First-principles data

monoclinic Rb3PmHo2Se6 in C2/m, no. 12 / r2SCAN+rVV10 / shortest Ho–Se distance 2.87 Å / shortest Pm–Se distance 2.94 Å / shortest Rb–Se distance 3.37 Å